Formula  Symmetry  Case  Functional  Result
BaSn2Sb2  I4/mmm  121Sb Mössbauer spectrum  r2SCAN+rVV10  isomer shift (IS) at the Sb site relative to InSb -1.18 mm/s; Sb quadrupole coupling constant 10.44 mm/s; EFG tensor eigenvalue V$_{zz}$ for Sb -23.8 ×10²¹ V/m²; EFG asymmetry (Sb) 0.00
Rh3 Sb1 Sr2  P6$_{3}$/mmc, No. 194  121Sb Mössbauer parameters  r²SCAN  isomer shift (IS) at the Sb site relative to InSb 1.74 mm/s; Sb quadrupole coupling constant -0.11 mm/s
Ti4CSb2N  P-3m1  121Sb Mössbauer spectrum  r²SCAN  isomer shift (IS) at the Sb site relative to InSb 0.13 mm/s; Sb quadrupole coupling constant 10.31 mm/s; EFG tensor eigenvalue V$_{zz}$ for Sb -23.5 ×10²¹ V/m²; EFG asymmetry (Sb) 0.00
B6 Sb1  R-3m, No. 166  121Sb Mössbauer parameters  r²SCAN  isomer shift (IS) at the Sb site relative to InSb 2.06 mm/s; Sb quadrupole coupling constant -9.26 mm/s; EFG tensor eigenvalue V$_{zz}$ for Sb 21.1 ×10²¹ V/m²; EFG asymmetry (Sb) 0.00
La1 Sb1 Sn2  P4/mmm, No. 123  121Sb Mössbauer parameters  r2SCAN+rVV10  isomer shift (IS) at the Sb site relative to InSb -1.56 mm/s; Sb quadrupole coupling constant -13.37 mm/s; EFG tensor eigenvalue V$_{zz}$ for Sb 30.5 ×10²¹ V/m²; EFG asymmetry (Sb) 0.00
Bi1 Br1 Sb1 Se1  R-3m, No. 166  121Sb Mössbauer parameters  r2SCAN+rVV10  isomer shift (IS) at the Sb site relative to InSb -2.61 mm/s; Sb quadrupole coupling constant 4.88 mm/s; EFG tensor eigenvalue V$_{zz}$ for Sb -11.1 ×10²¹ V/m²; EFG asymmetry (Sb) 0.00
Pr3Mn2Sb3O14  R-3m  121Sb Mössbauer spectrum  r²SCAN  isomer shift (IS) at the Sb site relative to InSb 7.86 mm/s; Sb quadrupole coupling constant 6.76 mm/s; EFG tensor eigenvalue V$_{zz}$ for Sb -15.4 ×10²¹ V/m²; EFG asymmetry (Sb) 0.03
Pa1 S8 Sb3 Tl3  R-3m, No. 166  121Sb Mössbauer parameters  r2SCAN+rVV10  isomer shift (IS) at the Sb site relative to InSb -8.56 mm/s; Sb quadrupole coupling constant -1.50 mm/s; EFG tensor eigenvalue V$_{zz}$ for Sb 3.43 ×10²¹ V/m²; EFG asymmetry (Sb) 0.86
Cl4 F1 Sb1  I-4, No. 82  121Sb Mössbauer parameters  r2SCAN+rVV10  isomer shift (IS) at the Sb site relative to InSb 4.96 mm/s; Sb quadrupole coupling constant 6.45 mm/s; EFG tensor eigenvalue V$_{zz}$ for Sb -14.7 ×10²¹ V/m²; EFG asymmetry (Sb) 0.88
Heusler Ni2MnSb  Fm-3m  121Sb Mössbauer spectrum  r²SCAN  isomer shift (IS) at the Sb site relative to InSb 3.33 mm/s; Sb quadrupole coupling constant 0.00 mm/s
Ni2InSbO6  R3  121Sb Mössbauer spectrum  r²SCAN  isomer shift (IS) at the Sb site relative to InSb 7.20 mm/s; Sb quadrupole coupling constant -0.84 mm/s; EFG tensor eigenvalue V$_{zz}$ for Sb 1.92 ×10²¹ V/m²; EFG asymmetry (Sb) 0.00
C2 Sb1 Sc4 Te1  P-6m2, No. 187  121Sb Mössbauer parameters  r²SCAN  isomer shift (IS) at the Sb site relative to InSb -0.46 mm/s; Sb quadrupole coupling constant 14.63 mm/s; EFG tensor eigenvalue V$_{zz}$ for Sb -33.4 ×10²¹ V/m²; EFG asymmetry (Sb) 0.00
Np1 Sb2 Se6 Tl3  C2/m, No. 12  121Sb Mössbauer parameters  r2SCAN+rVV10  isomer shift (IS) at the Sb site relative to InSb -7.85 mm/s; Sb quadrupole coupling constant 1.24 mm/s; EFG tensor eigenvalue V$_{zz}$ for Sb -2.82 ×10²¹ V/m²